DFT results

Within r²SCAN, B2Al8P2SbAs7 (Pm) is found to have a unit cell volume of 424.6 Å³, a number of formula units Z of 1 and a volume per atom of 21.23 Å³.

Within r²SCAN, Ga3Ni4Hf (P4/mmm) is found to have a unit cell volume of 103.0 Å³ and a number of formula units Z of 1.

Within rev-vdW-DF2, Hf3Zr2Se7Te3 (P3m1) is found to have a unit cell volume of 399.4 Å³, a number of formula units Z of 1 and a volume per atom of 26.63 Å³.

SrCa3S4 (Cmmm) was studied in r²SCAN+D3(BJ)-ATM, where its unit cell volume equals 382.0 Å³ and its number of formula units Z equals 2.

Within r²SCAN, AuO (P21/c) is found to have a unit cell volume (8 atoms) of 118.2 Å³.

Within MACE-MPA-0 (machine-learned potential), Sr2PdAg (P21/m) is found to have a unit cell volume of 241.0 Å³ and a number of atoms in the cell of 8.

TlNaCs2F6 (Fm-3m) was studied in MS2, where its unit cell volume equals 733.6 Å³ and its number of atoms in the cell equals 40.

Au4N3F3 (C2) was studied in PBE+D4, where its unit cell volume equals 293.5 Å³ and its number of formula units Z equals 2.

K4Na2PBi (P-6m2) was studied in WC, where its unit cell volume equals 275.8 Å³ and its number of formula units Z equals 1.

Within r²SCAN, BiLi3F6 (P-1) is found to have a unit cell volume of 206.2 Å³ and a number of atoms in the cell of 20.

ZnCd3S2Se2 (Cm) was studied in Stillinger-Weber (force field), where its unit cell volume equals 398.6 Å³ and its number of formula units Z equals 2.

MgVF5 (C2/c) was studied in r²SCAN, where its unit cell volume equals 341.7 Å³ and its number of formula units Z equals 4.